DFT-r2SCAN run on barium gold antimonide (BaAu₉Sb₂) (space group R-3m) finished: unscreened intraband plasma energy = 3.58 eV, unscreened plasma energy (minimum over polarisation directions) = 3.01 eV, −ε1/ε2 at 633 nm = 0.39, opaque-surface solar absorptance α_sol = 38 %, visible transmittance T_vis at a film thickness of 10 nm = 25 %, hyperbolic bandwidth = 0.00 eV
r2SCAN+rVV10 run on NPdTe (space group P2₁/c) finished: total DOS at the Fermi energy calculated with SOC = 0.27 per eV per atom
DFT-r2SCAN run on calcium manganese silicide (CaMnSi) (space group P4/nmm), (001) surface plane, Ca termination above Si finished: calculated surface bandgap Eg = 0.11 eV
r2SCAN+rVV10 run on sodium scandium zirconium telluride (Na₃Sc₃ZrTe₈) (space group R-3m) finished: distance to the convex hull = 13 meV atom⁻¹, cohesive energy of the solid = 4.13 eV/atom, crystal density = 4.88 g/cm^3, ΔEf with SOC = -1.318 eV/atom
DFT-r2SCAN run on CaYPtCu intermetallic (space group F-43m) finished: number of electrons in occupied 4d states per Y atom = 2.3, DOS-weighted average of E − EF over occupied Y 4d states = -2.36 eV, number of electrons in occupied 5d states per Pt atom = 9.2, DOS-weighted average of E − EF over occupied Pt 5d states = -3.31 eV, number of electrons in occupied 3d states per Cu atom = 9.8, DOS-weighted average of E − EF over occupied Cu 3d states = -2.99 eV
DFT-HSE06 run on tetragonal thallium indium ditelluride (space group I4/mcm), geometry optimized at the r²SCAN+rVV10 level finished: calculated energy gap = 0.94 eV [measured: band gap 0.86 eV (indirect)]
r2SCAN+rVV10 run on BaAlSbS4 (space group P21/m) finished: number of electrons in occupied 5p states per Ba atom = 6.0, normalized first moment of the occupied Ba 5p projected density of states about the VBM = -12.17 eV, number of electrons in occupied 3p states per Al atom = 1.7, number of electrons in occupied 5s states per Sb atom = 1.8, normalized first moment of the occupied Sb 5s projected density of states about the VBM = -7.88 eV, number of electrons in occupied 5p states per Sb atom = 2.3
HSE06 + SOC run on In₀.₀₆₂₅Al₀.₉₃₇₅As₀.₃₁₂₅Sb₀.₆₈₇₅/Al₀.₉₃₇₅Ga₀.₀₆₂₅Sb heterojunction, (001) orientation, at the in-plane lattice constant of GaSb finished: CBM of Al₀.₉₃₇₅Ga₀.₀₆₂₅Sb relative to In₀.₀₆₂₅Al₀.₉₃₇₅As₀.₃₁₂₅Sb₀.₆₈₇₅ = 0.128 eV, VBM of In₀.₀₆₂₅Al₀.₉₃₇₅As₀.₃₁₂₅Sb₀.₆₈₇₅ relative to Al₀.₉₃₇₅Ga₀.₀₆₂₅Sb = -0.116 eV, calculated band gap Eg of In₀.₀₆₂₅Al₀.₉₃₇₅As₀.₃₁₂₅Sb₀.₆₈₇₅ = 1.411 eV, calculated band gap Eg of Al₀.₉₃₇₅Ga₀.₀₆₂₅Sb = 1.423 eV